Task: estimate the DFT-r2SCAN result for TaNi3Zn2 in P4/mmm.
Answer: minimum nickel–zinc bond distance d_min 2.48 Å and minimum tantalum–nickel bond distance d_min 2.67 Å

Task: estimate the r2SCAN+U result for BaErMn2O5 in P4/nmm.
Answer: minimum manganese–oxygen bond distance d_min 1.94 Å, minimum erbium–oxygen bond distance d_min 2.39 Å and minimum barium–oxygen bond distance d_min 2.77 Å

Q: What does DFT-r2SCAN give for monoclinic LiO7P2Sb in #4?
A: The minimum phosphorus–oxygen bond distance d_min is 1.49 Å, the minimum lithium–oxygen bond distance d_min is 1.86 Å and the minimum antimony–oxygen bond distance d_min is 2.03 Å.

Task: estimate the DFT-r2SCAN result for cubic intermetallic Li3Hg in #225.
Answer: minimum lithium–mercury bond distance d_min 2.82 Å and smallest lithium–lithium separation d_min 2.82 Å

Task: estimate the DFT-r2SCAN result for orthorhombic intermetallic Ca6Pd2Au in #71.
Answer: smallest palladium–palladium separation d_min 2.76 Å, minimum calcium–palladium bond distance d_min 2.88 Å, minimum palladium–gold bond distance d_min 3.08 Å and minimum calcium–gold bond distance d_min 3.20 Å

Task: estimate the DFT-r2SCAN result for tetragonal intermetallic Ca7MgZn2 in #139.
Answer: minimum calcium–zinc bond distance d_min 3.09 Å and minimum calcium–magnesium bond distance d_min 3.68 Å

Q: What does r2SCAN+U give for trigonal mercury indium neptunium iodide HgInNpI6 in #149?
A: The minimum indium–iodine bond distance d_min is 2.95 Å, the minimum neptunium–iodine bond distance d_min is 3.14 Å and the minimum mercury–iodine bond distance d_min is 3.94 Å.

Q: What does r2SCAN+rVV10 give for RbCuPuCl5 in C2/c?
A: The minimum copper–chlorine bond distance d_min is 2.29 Å, the minimum plutonium–chlorine bond distance d_min is 2.71 Å and the minimum rubidium–chlorine bond distance d_min is 3.16 Å.

Q: What does r2SCAN+rVV10 give for monoclinic Cl3P2SbSr6 in #12?
A: The minimum strontium–phosphorus bond distance d_min is 2.99 Å, the minimum strontium–chlorine bond distance d_min is 3.07 Å and the minimum strontium–antimony bond distance d_min is 3.16 Å.

Task: estimate the DFT-r2SCAN result for monoclinic intermetallic La2Cu3Ga2 in #12.
Answer: smallest copper–copper separation d_min 2.37 Å, minimum copper–gallium bond distance d_min 2.51 Å and minimum lanthanum–copper bond distance d_min 3.08 Å

Task: estimate the DFT-r2SCAN result for triclinic Cl2O3RbSeY in #2.
Answer: minimum selenium–oxygen bond distance d_min 1.68 Å, minimum yttrium–oxygen bond distance d_min 2.28 Å, minimum yttrium–chlorine bond distance d_min 2.64 Å and minimum rubidium–oxygen bond distance d_min 3.00 Å

Task: estimate the r2SCAN+U result for cubic cesium potassium chromium fluoride Cs2KCrF6 in #225.
Answer: minimum chromium–fluorine bond distance d_min 1.92 Å, minimum potassium–fluorine bond distance d_min 2.57 Å and minimum cesium–fluorine bond distance d_min 3.20 Å

Task: estimate the DFT-r2SCAN result for Mg2PtGe2 in C2/m.
Answer: minimum platinum–germanium bond distance d_min 2.48 Å, smallest germanium–germanium separation d_min 2.51 Å, minimum magnesium–germanium bond distance d_min 2.73 Å and minimum magnesium–platinum bond distance d_min 2.76 Å

Q: What does DFT-r2SCAN give for orthorhombic Li8Sb2Te in #71?
A: The smallest lithium–lithium separation d_min is 2.70 Å, the minimum lithium–antimony bond distance d_min is 2.79 Å and the minimum lithium–tellurium bond distance d_min is 2.79 Å.

Q: What does r2SCAN+rVV10 give for Cs8Au3Br4Cl in R-3m?
A: The minimum cesium–chlorine bond distance d_min is 3.52 Å, the minimum cesium–gold bond distance d_min is 3.57 Å and the minimum cesium–bromine bond distance d_min is 3.58 Å.

Task: estimate the r2SCAN+rVV10 result for Cd3Te2Se in Cc.
Answer: minimum cadmium–selenium bond distance d_min 2.65 Å and minimum cadmium–tellurium bond distance d_min 2.81 Å

Q: What does DFT-r2SCAN give for rhombohedral intermetallic Nb2Ni3Pt3 in #155?
A: The minimum nickel–platinum bond distance d_min is 2.45 Å and the minimum niobium–nickel bond distance d_min is 2.66 Å.

Task: estimate the DFT-r2SCAN result for hexagonal intermetallic Mg2Cu7Al12 in #174.
Answer: minimum copper–aluminum bond distance d_min 2.45 Å and minimum magnesium–copper bond distance d_min 2.85 Å

Task: estimate the DFT-r2SCAN result for 2H-silicon.
Answer: smallest silicon–silicon separation d_min 2.35 Å

Q: What does DFT-r2SCAN give for tetragonal intermetallic V2Ni9Zn in #123?
A: The minimum vanadium–nickel bond distance d_min is 2.41 Å, the smallest nickel–nickel separation d_min is 2.46 Å and the minimum nickel–zinc bond distance d_min is 2.49 Å.

Task: estimate the r2SCAN+U result for tetragonal barium actinium iron oxide BaAcFeO4 in #107.
Answer: minimum iron–oxygen bond distance d_min 2.00 Å, minimum barium–oxygen bond distance d_min 2.59 Å and minimum actinium–oxygen bond distance d_min 2.60 Å

Task: estimate the DFT-r2SCAN result for orthorhombic Ag2AsBiSe4 in #74.
Answer: minimum arsenic–selenium bond distance d_min 2.78 Å, minimum silver–selenium bond distance d_min 2.79 Å and minimum bismuth–selenium bond distance d_min 2.91 Å

Task: estimate the DFT-r2SCAN result for MgAu2In in Pm.
Answer: minimum gold–indium bond distance d_min 2.74 Å, smallest gold–gold separation d_min 2.84 Å and minimum magnesium–gold bond distance d_min 2.84 Å

Q: What does r2SCAN+rVV10 give for C7H3NO6U in P212121?
A: The minimum carbon–hydrogen bond distance d_min is 1.08 Å, the minimum carbon–oxygen bond distance d_min is 1.26 Å, the minimum carbon–nitrogen bond distance d_min is 1.33 Å and the minimum uranium–oxygen bond distance d_min is 1.77 Å.